Calculated properties

We ran DFT (r2SCAN) on Ni2PtFeN in P4/mmm (remark: not the ground state; doubtful) and found that its cell volume (Z = 1) is 55.13 Å³ and its volume per atom is 11.03 Å³. When Pb2MgS2Se in Immm is calculated with DFT (LDA), the volume of the unit cell is 277.2 Å³ and the number of atoms in the cell is 12.